Calculated properties

Compound	Symmetry	Method	Remark	Result
Mo2FeB2	P4/mbm	r²SCAN+SOC	other calculations of this phase find no net moment	net magnetic moment 2.35 μB per formula unit
SnYGe	Cmcm, no. 63	r²SCAN	-	magnetic moment 0.00 μB per formula unit
rock-salt USb	-	PBEsol+SOC	another spin order may be lower	total magnetic moment per formula unit 2.14 μB
NiMg2BaH8	R-3m, no. 166	r²SCAN+rVV10	-	total spin moment 0.00 μB/formula unit
Sn2Ni9Fe	P4/mmm, no. 123	r²SCAN	-	total spin moment per formula unit 6.1 μB
Al5Ga3O12	C2/c, no. 15	HSE06	-	total magnetic moment per formula unit 0.00 μB
AgCsBr3	C2221, no. 20	r²SCAN	-	magnetic moment 0.00 μB/formula unit
Mn2CrSe3	C2/m, no. 12	PBEsol	another spin order may be lower	total spin moment 0.92 μB per formula unit
Ta2TiO6	P42/mnm, no. 136	r²SCAN+U+rVV10	-	magnetic moment 0.00 μB per formula unit
Fe3Cd2Si	R-3m, no. 166	HSE06	another spin order may be lower	net moment 8.51 μB per formula unit
Hg2Hf2O	P-3m1, no. 164	r²SCAN	-	net moment 0.00 μB per formula unit
Be3SrO4	P-62c, no. 190	PBEsol	-	total magnetic moment per formula unit 0.00 μB